DFT results

r²SCAN predicts that the calcium zinc arsenide Ca$_{2}$ZnAs$_{2}$ [Cmc2$_{1}$] (300 K) has a phonon thermal conductivity of 2.4 W/m·K, a lattice thermal conductivity without isotope scattering of 2.5 W/m·K, a lattice thermal conductivity at a grain size of 100 nm of 1.8 W/m·K, a lattice thermal diffusivity of 1.5 mm²/s, an isochoric heat capacity Cv of 1.66 MJ/(m³ K) and an anharmonic phonon linewidth as a percentage of phonon frequency (weighted by heat capacity) of 1.7.

r²SCAN+U predicts that Ni-diopside (CaNiO$_{6}$Si$_{2}$) (300 K) has a phonon thermal conductivity of 7.8 W/m·K, a lattice thermal conductivity without isotope scattering of 7.8 W/m·K, a lattice thermal conductivity at a grain size of 100 nm of 5.6 W/m·K, a lattice thermal diffusivity of 3.0 mm²/s, an isochoric heat capacity Cv of 2.55 MJ/(m³ K) and an anharmonic phonon linewidth as a percentage of phonon frequency (weighted by heat capacity) of 1.3.

r²SCAN+rVV10 predicts that the rubidium arsenide RbAs [P2$_{1}$2$_{1}$2$_{1}$] (300 K) has a phonon thermal conductivity along the a axis of 0.82 W/m·K, a lattice thermal conductivity along the b axis of 0.43 W/m·K and a lattice part of the thermal conductivity along c of 0.46 W/m·K.

r²SCAN+U gives VSiO3 [C2/c] (at 300 K) a phonon thermal conductivity of 20 W/m·K, a lattice thermal conductivity without isotope scattering of 20 W/m·K, a lattice thermal conductivity at a grain size of 100 nm of 11 W/m·K, a lattice thermal diffusivity of 7.7 mm²/s, an isochoric heat capacity Cv of 2.59 MJ/(m³ K) and an anharmonic phonon linewidth as a percentage of phonon frequency (weighted by heat capacity) of 0.70.